{"compound": "tetragonal InCo2Y2", "space_group": "P4/mbm, tetragonal", "method": "DFT-LDA", "remark": "doubtful", "total magnetization per formula unit [μ_B]": 0.26}
{"compound": "RaTiO3", "space_group": "R3m", "method": "r2SCAN+rVV10", "magnetic moment [μB per formula unit]": 0.00}
{"compound": "triclinic Ga2BaGeS6", "space_group": "P1, triclinic", "method": "HSE06 hybrid DFT", "total magnetization per formula unit [μ_B]": 0.00}
{"compound": "orthorhombic Ir2LaB2", "space_group": "Fddd, orthorhombic", "method": "r2SCAN+rVV10", "net moment [μB/formula unit]": 0.00}
{"compound": "α-VSr2O4", "method": "SCAN", "remark": "the magnetic order is undecided", "total magnetic moment per formula unit [μB]": 1.00}
{"compound": "orthorhombic Nb3C", "space_group": "Pmn2_1, orthorhombic", "method": "r2SCAN meta-GGA", "net moment per formula unit [μB]": 0.00}
{"compound": "Tl2Se3", "space_group": "Cc", "method": "r2SCAN meta-GGA", "total spin moment [μB/formula unit]": 0.00}
{"compound": "hexagonal Ni3Fe2MgSb3", "space_group": "P6_3mc, hexagonal", "method": "r2SCAN meta-GGA", "remark": "the magnetic order is undecided", "magnetic moment per formula unit [μB]": 7.89}
{"compound": "monoclinic VNbAl2Te6", "space_group": "C2/m, monoclinic", "method": "r2SCAN+rVV10", "remark": "the magnetic order is undecided", "magnetic moment [μB per formula unit]": 1.92}
{"compound": "monoclinic MnPTe3", "space_group": "C2/m, monoclinic", "method": "PBE+D2", "magnetic moment per formula unit [μB]": 0.00}
{"compound": "cubic GaMgLi2", "space_group": "F-43m, cubic", "method": "DFT (PBEsol)", "total spin moment [μB/formula unit]": 0.00}
{"compound": "monoclinic Sc11Bi12LuO48", "space_group": "C2, monoclinic", "method": "r2SCANh", "net moment per formula unit [μB]": 0.00}
{"compound": "SrCa2Ru4Si4", "space_group": "I4mm", "method": "r2SCAN meta-GGA", "net magnetic moment [μB per formula unit]": 0.00}
{"compound": "LaMnSbO", "space_group": "P4/nmm", "method": "DFT (PBE)", "magnetic moment per formula unit [μB]": 0.00}
{"compound": "rhombohedral Zr3FeF15", "space_group": "R-3c, rhombohedral", "method": "r2SCAN+U", "magnetic moment [μB per formula unit]": 5.00}
{"compound": "cubic Be6Ni20Nb3", "space_group": "Fm-3m, cubic", "method": "r2SCAN meta-GGA", "magnetic moment per formula unit [μB]": 0.00}
{"compound": "rhombohedral Mg3TeO6", "space_group": "R-3, rhombohedral", "method": "r2SCAN meta-GGA", "net magnetic moment [μB per formula unit]": 0.00}
{"compound": "orthorhombic ZnPt5Mn2", "space_group": "Pbam, orthorhombic", "method": "r2SCAN meta-GGA", "total magnetization per formula unit [μ_B]": 8.87}
{"compound": "rhombohedral Ni3PtO6", "space_group": "R3, rhombohedral", "method": "r2SCAN meta-GGA", "net magnetic moment [μB/formula unit]": 0.00}
{"compound": "monoclinic AlCu2Co", "space_group": "C2/m, monoclinic", "method": "r2SCAN meta-GGA", "remark": "another spin order may be lower", "total magnetic moment [μB per formula unit]": 1.01}
{"compound": "hexagonal Nb3CoS6", "space_group": "P6_322, hexagonal", "method": "r2SCAN meta-GGA", "magnetic moment [μB per formula unit]": 0.00}
{"compound": "orthorhombic CuTlO2", "space_group": "Cmcm, orthorhombic", "method": "r2SCAN meta-GGA", "total magnetic moment [μB/formula unit]": 0.00}
{"compound": "Au3Ni5", "space_group": "I-4m2", "method": "DFT (PBEsol)", "remark": "another spin order may be lower", "magnetic moment per formula unit [μB]": 2.34}
{"compound": "Pt8(SO4)7(SeO4)", "space_group": "C2", "method": "HSE06 hybrid DFT", "magnetic moment [μB/formula unit]": 0.00}